Calculated properties

r2SCAN run on PdHfTi2S6 (No. 8), (010)-oriented surface finished: adsorption energy E_ads of F at the r2SCAN level = -0.35 eV